Crystal & Space group & Functional & Result \\
\hline
ordered RuPdSb$_{0.5}$As$_{0.5}$ & P-4m2, #115 & DFT-r2SCAN & unit cell volume (6 atoms) 103.0 Å³; volume per atom 17.16 Å³ \\
HfZrSn2As2 & P4mm & HSE12s & unit cell volume 128.5 Å³; number of formula units Z 1 \\
La$_{4}$Te$_{2}$Se$_{2}$H$_{3}$F & Cm, #8 & DFT-PBEsol & unit-cell volume (24 atoms) 502.1 Å³; volume per atom 20.92 Å³ \\
VSnS$_{3}$Te & P3m1, #156 & r²SCAN+D3(BJ) & cell volume V 131.9 Å³; number of atoms in the cell 6 \\
ordered SnGe$_{1.5}$Si$_{0.5}$N$_{4}$ & Pm, #6 & PET-MAD-S 1.6 (machine-learned potential) & unit cell volume (14 atoms) 185.7 Å³ \\
MgZn$_{5}$O$_{6}$ & P3m1, #156 & DFT-PBE & cell volume V (12 atoms) 148.4 Å³ \\
Ag2SiS3 & Cc & DFT-r2SCAN & unit cell volume 508.3 Å³; number of atoms in the cell 24 \\
Nb$_{2}$TeBr$_{3}$ & P-1, #2 & r²SCAN+D4 & cell volume V 314.3 Å³; number of formula units Z 2 \\
orthorhombic disilver sulfate & - & DFT-r2SCAN & volume of the conventional unit cell (56 atoms) 764.4 Å³; volume per atom 13.65 Å³ \\
mercury(II) sulfate & Pmn2$_{1}$, #31 & B3LYP & unit cell volume 164.3 Å³; number of formula units Z 2 \\
ordered Ba$_{0.5}$Ca$_{0.5}$Zn & R3m, #160 & DFT-r2SCAN & unit cell volume (hexagonal axes, 12 atoms) 403.7 Å³ \\
CuSn & P6/mmm & RPBE & unit cell volume 123.5 Å³; number of formula units Z 3; volume per atom 20.59 Å³ \\
Pt2Mo2SeTe7 & Pm & r²SCAN+rVV10 & unit cell volume 309.5 Å³; number of atoms in the cell 12 \\
TaHfMoC$_{3}$ & P3m1, #156 & DFT-PBEsol & conventional cell volume (Z = 1) 66.22 Å³ \\
Cd$_{2}$SSe & P-4m2, #115 & Stillinger-Weber (force field) & unit cell volume 104.9 Å³; number of formula units Z 1; volume per atom 26.23 Å³ \\
Na$_{2}$LuScO$_{4}$ & R-3m, #166 & DFT-r2SCAN & volume of the conventional unit cell (hexagonal axes) 296.4 Å³; number of atoms in the cell 24 \\
NiTi$_{9}$O$_{15}$ & P-1, #2 & DFT-r2SCAN & volume of the conventional unit cell 513.0 Å³; number of formula units Z 2; volume per atom 10.26 Å³ \\
L12 ScPd$_{3}$ & Pm-3m, #221 & DFT (LDA) & cell volume 59.50 Å³; number of formula units Z 1 \\
SrIn2Bi2 & P63/mmc & r²SCAN+rVV10 & cell volume V 355.4 Å³; number of atoms in the cell 10; volume per atom 35.54 Å³ \\
Ag$_{3}$Ga & Pm-3m, #221 & DFT (LDA) & cell volume V 63.21 Å³; number of atoms in the cell 4 \\
ZrVW & P3m1, #156 & DFT-PBE & cell volume V 212.5 Å³; number of atoms in the cell 12 \\
Ti3Si & Cmcm & PET-OMat-S (machine-learned potential) & volume of the unit cell 249.6 Å³; number of formula units Z 4 \\
SiSn & Fm-3m, #225 & SevenNet-0 (machine-learned potential) & volume of the unit cell 180.6 Å³; number of formula units Z 4 \\
La$_{2}$Pt$_{8}$NiPd & P6/mmm, #191 & r²SCAN+rVV10 & unit-cell volume 430.6 Å³; number of atoms in the cell 24 \\
ordered MgS$_{0.5}$Se$_{0.5}$ & R-3m, #166 & DFT-PBE & unit cell volume (hexagonal axes) 232.7 Å³; number of atoms in the cell 12 \\
ordered Cd$_{0.2}$Hg$_{0.2}$Zn$_{0.6}$Te & R3m, #160 & DFT-r2SCAN & unit cell volume (hexagonal axes, 30 atoms) 936.3 Å³ \\
Al$_{4}$Hf$_{2}$C$_{5}$ & R-3m, #166 & PET-OMat-S (machine-learned potential) & cell volume V (hexagonal axes, 33 atoms) 393.5 Å³; volume per atom 11.92 Å³ \\
CsKLiGaF6 & P42/mmc & DFT-r2SCAN & cell volume V 281.0 Å³; number of formula units Z 2 \\
ReW$_{2}$MoSe$_{8}$ & Imm2, #44 & rev-vdW-DF2 & unit cell volume 492.3 Å³; number of formula units Z 2 \\
Nb$_{2}$W & Fmmm, #69 & DFT-r2SCAN & cell volume (Z = 4) 206.0 Å³ \\
Cs$_{2}$SCl$_{6}$ & Fm-3m, #225 & PET-OMAD-S (machine-learned potential) & unit cell volume (36 atoms) 1052 Å³ \\
YNb$_{2}$Al$_{4}$ & I4/mmm, #139 & HSEsol & conventional cell volume 253.9 Å³; number of formula units Z 2 \\